DFT results

Ce3TlC [No. 221] was studied in r2SCAN, where its magnetic moment per formula unit equals 2.6 μB.
Within r2SCAN, Pr2Pd3P4 [No. 115] (remark: 4f moments left out) is found to have a magnetic moment per formula unit of 0.00 μB.
TiHf2NbO8 [No. 21] was studied in SOGGA11 (remark: another spin order may be lower), where its magnetic moment per formula unit equals 0.56 μB.
Ni2UO6 [No. 12] was studied in r²SCAN+U, where its magnetic moment per formula unit equals 2.00 μB.
Ba2TiMnSb4 [No. 119] was studied in r2SCAN (remark: doubtful; another spin order may be lower), where its total spin moment equals 3.05 μB per formula unit.
Within PBE0, Ca2LaMg2Ge2O8(AsO4) [No. 142] is found to have a net moment of 0.00 μB/formula unit.
Within LDA, Fe3Pb2 [No. 166] is found to have a total spin moment of 6.56 μB per formula unit.
Within r²SCAN+rVV10, delafossite SmCuO2 (remark: 4f moments left out) is found to have a total spin moment of 0.00 μB per formula unit.